{"formula": "AgAu4Ca", "sg": "F-43m, cubic", "xc": "r2SCAN", "nearest neighbours (Au–Au) [Å]": 2.75, "nearest neighbours (Ag–Au) [Å]": 3.23, "nearest neighbours (Ca–Au) [Å]": 3.24}
{"formula": "Na3AsS3", "sg": "P213", "case": "As on Na's site, site 4a at 0.31 0.31 0.31, in the growth that favours it most", "xc": "r2SCAN with HSE06 band edges", "remark": "further charges may be stable", "formation energy with Fermi level at valence band top (charge +3) [eV]": -0.87, "formation energy with Fermi level at valence band top (charge +2) [eV]": -1.16, "formation energy with Fermi level at valence band top (charge +1) [eV]": 0.29, "formation energy with Fermi level at valence band top (charge 0) [eV]": 1.74}
{"formula": "B20 GeRu", "case": "-3% strain along [001], no Poisson relaxation", "xc": "SOGGA", "lowest optical phonon at the zone centre (negative if imaginary) [cm⁻¹]": 120.0}
{"formula": "BiLaSbY", "sg": "R3m, rhombohedral", "case": "uniaxial strain ε = -1% along [11-20]", "xc": "PET-MAD-S 1.6 (machine-learned potential)", "volume [Å³/atom]": 33.2}
{"formula": "AgBa3I2", "sg": "C2/m, monoclinic", "xc": "r2SCAN+rVV10", "calculated band gap with spin-orbit coupling [eV]": 0.00}
{"formula": "As2Pd7Te2Zn", "sg": "I4/mmm, tetragonal", "case": "neutral Pd-site vacancy (6-fold site), 24-atom host supercell, chemical potentials taken from the elemental phases", "xc": "r2SCAN+rVV10", "remark": "doubtful", "defect formation energy [eV]": 1.89}
{"formula": "CeOs2Si2", "sg": "I4/mmm, tetragonal", "xc": "r2SCAN", "log moment slope with log volume": 1.07, "hydrostatic bulk modulus [GPa]": 152}
{"formula": "LaOI", "sg": "P4/nmm", "case": "at 600 K", "xc": "r2SCAN+rVV10", "cubic forces at classical thermal displacements percent of harmonic": 21, "four phonon percent of heat carrying phonons scattering": 16, "tunnelling percent of conductivity": 4}